Calculated properties

[GGA-PBEsol] AuAlS2 (P42/m) (remark: doubtful: it relaxed to a cell whose proportions differ from the given one's by over 8%): effective mass of electrons = 0.50 m0
[r²SCAN] Hf2CoRhAs2 (Pm): n(Hf 5d) per atom summed over filled states = 3.0, hafnium 5d band centre (filled states only, valence band top at zero) = -2.65 eV, n(Co 3d) per atom summed over filled states = 8.0, cobalt 3d band centre (filled states only, valence band top at zero) = -1.59 eV, n(Rh 4d) per atom summed over filled states = 8.3, rhodium 4d band centre (filled states only, valence band top at zero) = -3.03 eV
[r2SCAN+U] tetragonal MgMnFeO4 (No. 91): average Bader volume per Mg atom = 4.5 Å^3, average Bader volume per Mn atom = 7.6 Å^3, average Bader volume per Fe atom = 9.6 Å^3, average Bader volume per O atom = 13.0 Å^3
[r²SCAN] trigonal RbAg3Cd(CN)6 (No. 149): electron mass m* in the basal (ab) plane = 0.52 m0, effective mass of electrons along the crystallographic c axis = 2.5 m0
[r²SCAN] YScNiCu (Amm2): imaginary part of the interband dielectric function at 0.5 eV = 67, imaginary part of the interband dielectric function at 0.75 eV = 55, imaginary part of the interband dielectric function at 1 eV = 33, imaginary part of the interband dielectric function at 1.25 eV = 25, imaginary part of the interband dielectric function at 1.5 eV = 20, imaginary part of the interband dielectric function at 2 eV = 16
[HSE] delafossite YCuO2 (No. 166), C-on-O substitution: acceptor ionization energy (1-/0) = 2.11 eV, charge-state transition level (1-/0) under the CBM = 1.80 eV, charge-state transition level (2-/1-) referenced to the VBM = 2.84 eV, charge-state transition level (2-/1-) under the CBM = 1.08 eV
[r²SCAN] tetragonal HfZrPdAu (No. 99): Re ε_r at 633 nm wavelength = 3.7, imaginary part of the dielectric function at 633 nm = 14
[r²SCAN] tetragonal Fe4Pd3Ni (No. 139), -1.6% biaxial strain parallel to (001): net magnetic moment μ = 1.7 Bohr magnetons per atom
[r²SCAN] Cu2MgSiSe2S2 (C2): cell volume per atom = 20 A^3/atom
[r²SCAN] orthorhombic Nb2Co3Ir3 (No. 38): electronic density of states N(E_F) with SO coupling = 0.59 per eV per atom, cohesive energy per atom with spin-orbit coupling (SOC) = 6.08 eV per atom
[r²SCAN] orthorhombic Ti4CN2 (No. 63): ρλ along the worst axis = 43.3 ×10⁻¹⁶ Ω m²
[r2SCAN+rVV10] rhombohedral LiPbP (No. 166): cell volume per atom = 23 A^3/atom